- beta-Mg3As2 [P-3m1], at 300 K: r2SCAN cutoff frequency for 50% of the phonon heat transport in 100 nm grains 81 cm⁻¹, cutoff frequency for 90% of the phonon heat transport in 100 nm grains 219 cm⁻¹
- Ba3SrTi4O12 [#107]: r2SCAN electron effective mass m* 0.71 m_0
- Zr12AlSn3 [#123]: r2SCAN volume 22.0 Å3/atom
- KCdAuS2 [#13]: r²SCAN+rVV10 sulfur electric field gradient (V_zz) 6.10 ×10²¹ V/m², S quadrupolar asymmetry parameter η_Q 0.31, magnitude of e²qQ/h at the S site 10.2 MHz, highest nuclear quadrupole resonance frequency of sulfur 5.21 MHz
- C15H14O2S [#2]: r²SCAN+rVV10 electron effective mass m* 6.60 m_0
- W [Pm-3n], +1.2% biaxial strain in the (110) plane: HSE06 lowest zone-center optical phonon frequency (negative if imaginary) 94.76 cm⁻¹
- Cd2OTe [#122]: HSE06 + SOC intrinsic a-axis thermopower at 300 K -587 μV K⁻¹, intrinsic a-axis thermopower at 600 K -280 μV K⁻¹, intrinsic a-axis thermopower at 900 K -194 μV K⁻¹, intrinsic c-axis thermopower at 300 K -542 μV K⁻¹, intrinsic c-axis thermopower at 600 K -243 μV K⁻¹, intrinsic c-axis thermopower at 900 K -160 μV K⁻¹
- KNiO2 [#2]: r²SCAN+U net magnetization 0.00 μ_B/atom